{"compound": "C9H12O8Zn", "space_group": "P-1", "method": "r2SCAN+rVV10", "EFG Vzz (Zn) [×10²¹ V/m²]": -3.11, "η of the EFG at Zn": 0.39, "absolute value of the nuclear quadrupole coupling constant of zinc [MHz]": 9.17, "Zn NQR frequency ν_NQR (highest line) [MHz]": 2.67}
{"compound": "amorphous Si85Y15 oxynitride with 26% N", "method": "r2SCAN", "remark": "a learned potential made the glass", "energy of formation (E_form) [eV per atom]": -2.464}
{"compound": "VFeRuAl", "space_group": "F-43m", "method": "r2SCAN", "enthalpy of formation [eV per atom]": -0.47}
{"compound": "Y2Ir3AuSi4", "space_group": "P-4m2", "method": "r2SCAN", "interband ε2 at 3 eV": 8.0, "interband ε2 at 5 eV": 8.6}
{"compound": "Rb5IO6", "space_group": "C2/m", "method": "r2SCAN", "EFG Vzz (I) [×10²¹ V/m²]": -0.49, "η of the EFG at I": 0.48, "absolute value of the nuclear quadrupole coupling constant of iodine [MHz]": 8.20, "I NQR frequency ν_NQR (highest line) [MHz]": 2.36}
{"compound": "ScOI", "space_group": "C2/m", "method": "vdW-DF2", "enthalpy of formation [eV per atom]": -2.93}
{"compound": "MnNi2Pd9", "space_group": "P4/mmm", "method": "r2SCAN", "ωp [eV]": 5.56, "root-mean-square Fermi velocity [×10⁵ m/s]": 3.98, "bulk resistivity × electron mean free path [×10⁻¹⁶ Ω m²]": 8.93, "minimum plasma energy ħω_p [eV]": 5.39, "largest principal plasma frequency [eV]": 5.64, "ρ0λ along the best axis [×10⁻¹⁶ Ω m²]": 8.33}
{"compound": "Li2FeCrO4", "space_group": "P-1", "method": "r2SCAN+U", "volume per atom [Å3/atom]": 8.9}
{"compound": "Nb5Ru4B", "space_group": "P2/m", "method": "r2SCAN", "density [g cm⁻³]": 9.81, "energy relative to the most stable decomposition products [meV/atom]": 41, "cohesive energy [eV per atom]": 6.73, "density of states at the Fermi energy [per eV per atom]": 0.64}
{"compound": "CuCoAlO4", "space_group": "P4122", "method": "r2SCAN+U", "theoretical minimum vertical gap between the valence and conduction bands [eV]": 0.80}
{"compound": "Ag3MnF8", "space_group": "R-3", "method": "r2SCAN+U", "11 component of the elastic stiffness tensor in Voigt notation [GPa]": 110, "12 component of the elastic stiffness tensor in Voigt notation [GPa]": 76.8, "13 component of the elastic stiffness tensor in Voigt notation [GPa]": 38.9, "33 component of the elastic stiffness tensor in Voigt notation [GPa]": 84.3, "44 component of the elastic stiffness tensor in Voigt notation [GPa]": 6.6, "14 component of the elastic stiffness tensor in Voigt notation [GPa]": 3.1}
{"compound": "TlSrUCl6", "space_group": "P-31c", "method": "r2SCAN+U", "separation of the two highest valence bands in the VBM spin channel [eV]": 0.00, "ΔE to VB top of opposite spin [eV]": 2.49}
{"compound": "Sc6IrCu5", "space_group": "Cmmm", "method": "r2SCAN", "reflectance dip wavelength [nm]": 470, "reflectance at the dip minimum [%]": 30}
{"compound": "BaGaON", "space_group": "Pca21", "method": "r2SCAN", "remark": "signs depend on the cell's orientation", "d33 coefficient for second-harmonic generation [pm/V]": -7.83, "d32 coefficient for second-harmonic generation [pm/V]": 2.80, "d31 coefficient for second-harmonic generation [pm/V]": 2.66}
{"compound": "Sr2Mn2O5", "space_group": "Pbam", "method": "r2SCAN", "G-modulus [GPa]": 85, "elastic modulus [GPa]": 206}
{"compound": "Nb3B2", "space_group": "P4/mbm", "method": "r2SCAN", "PDOS(EF) of niobium 4d orbitals per eV per atom of Nb": 0.35, "PDOS(EF) of boron 2p orbitals per eV per atom of B": 0.083}
{"compound": "Ru7IrO16", "space_group": "Immm", "system": "(114) slab", "method": "r2SCAN", "surface energy γ [J m-2]": 1.63}
{"compound": "Na3RhCl6", "space_group": "P-31c", "method": "r2SCAN", "energy above the convex hull [meV/atom]": 11, "cohesive energy [eV per atom]": 3.25, "density [g cm⁻³]": 2.66}
{"compound": "ordered Mg0.5Zn0.5Zr", "space_group": "P4/mmm", "method": "SG4", "remark": "doubtful", "mean magnitude of the group velocity on the Fermi surface [10⁵ m/s]": 3.564}
{"compound": "TiNbFe2Ru2Sn2", "space_group": "P-4m2", "method": "r2SCAN", "enthalpy of formation [eV per atom]": -0.25}
{"compound": "NaTmGeO4", "space_group": "Pnma", "method": "r2SCAN", "volume per atom [Å3/atom]": 13.4}
{"compound": "Fm-3m CsF(100) on Fm-3m NaBr(100), fit 2", "method": "r2SCAN+rVV10", "work of separation per unit area [J m-2]": 0.215, "minimum atom–atom distance between film and substrate [Å]": 2.20, "interface dipole barrier [eV]": -0.639}
{"compound": "YbCuSi", "space_group": "P63/mmc", "system": "(10-10) slab, half a plane of Yb termination above CuSi", "method": "r2SCAN", "surface energy γ [J m-2]": 1.79}
{"compound": "Sr4CuO5", "space_group": "I-4", "method": "r2SCAN", "magnetization M [μ_B/atom]": 0.00}
{"compound": "HfTi2Bi", "space_group": "P4/mmm", "method": "r2SCAN", "remark": "The state that began with all its spins parallel has lost its moments, and lies 21 meV per spin above this order in r2SCAN, which is far less than parallel spins do in the model. So its spins don't follow the model, and none of these values can be relied on", "site-averaged Ti spin moment (incl. induced contributions) [μ_B]": 1.01}
{"compound": "SrPd3Al2", "space_group": "P6/mmm", "system": "(10-11) slab, half a plane of Pd termination above Al", "method": "r2SCAN", "outward displacement of the outermost Pd atoms relative to the slab centre [Å]": -0.30}
{"compound": "LaSb2O4Br", "space_group": "P4/mmm", "method": "CAM-B3LYP", "remark": "without LO-TO splitting", "highest-frequency Γ mode without LO–TO splitting [cm-1]": 553}
{"compound": "P3121 GeO2(01-11) on Ia-3 Lu2O3(100), fit 2", "method": "r2SCAN+rVV10", "minimum atom–atom distance between film and substrate [Å]": 1.70}
{"compound": "Lu2WO6", "space_group": "P212121", "system": "W on Lu's site, site 4a at 0.01 0.1 0.47", "method": "HSE06", "(3+/2+) defect level above the top of the valence band [eV]": 3.13, "(3+/2+) defect level below the bottom of the conduction band [eV]": 1.84, "(2+/+) defect level above the top of the valence band [eV]": 3.55, "(2+/+) defect level below the bottom of the conduction band [eV]": 1.42, "(+/0) defect level above the top of the valence band [eV]": 3.78, "(+/0) defect level below the bottom of the conduction band [eV]": 1.18}
{"compound": "Rh3Zn2Ge2", "space_group": "R-3m", "method": "r2SCAN", "reflectivity at 450 nm [%]": 43, "reflectivity at 550 nm [%]": 57, "reflectivity at 633 nm [%]": 57, "reflectivity at 650 nm [%]": 57}
{"compound": "ordered CuIn0.5Ga0.5S2", "space_group": "I-42m", "method": "r2SCAN", "r2SCAN Eg w/o SOC [eV]": 0.59}
{"compound": "CeNi2B2C", "space_group": "I4/mmm", "method": "r2SCAN", "Re εr at 633 nm wavelength": 3.8, "ε2 at 633 nm": 22}